DFT results

| crystal | space group | method | result |
|---|---|---|---|
| orthorhombic CeCrB4 | Cmmm, #65 | r²SCAN | unit cell volume (Z = 4) 246.2 Å³ |
| cubic Kr | Fm-3m, #225 | PET-OMat-S+D3(BJ) (machine-learned potential) | unit cell volume 207.8 Å³; number of atoms in the cell 4; volume per atom 51.94 Å³ |
| tetragonal MoRuZn | I4mm, #107 | r²SCAN | volume of the conventional unit cell (6 atoms) 85.50 Å³ |
| trigonal KAgF2 | P-3m1, #164 | r²SCAN | unit cell volume (Z = 1) 66.43 Å³ |
| Ba6CoNi2Ge3 | Cm | GGA-PBEsol | volume of the unit cell 813.9 Å³; number of formula units Z 2 |
| rhombohedral YScO2 | R-3m, #166 | r²SCAN | unit cell volume (hexagonal axes) 200.5 Å³; number of atoms in the cell 12 |
| rhombohedral Ta2Cr3Mn | R-3m, #166 | r²SCAN | conventional cell volume (hexagonal axes, 18 atoms) 246.1 Å³ |
| hexagonal Ge2TeSe | P63mc, #186 | r2SCAN+rVV10 | volume of the unit cell 208.2 Å³; number of formula units Z 2 |
| InAlN2 | P3m1 | GGA-PBE | conventional cell volume (4 atoms) 52.97 Å³; volume per atom 13.24 Å³ |
| TiCuGa2 | Cmcm | r²SCAN | unit cell volume (Z = 4) 234.8 Å³ |
| RuIrO5 | C2/m | r2SCAN+rVV10 | unit cell volume (Z = 8) 622.2 Å³ |
| NH4In4I5 | Cmm2 | r2SCAN+rVV10 | unit cell volume 761.6 Å³; number of atoms in the cell 28 |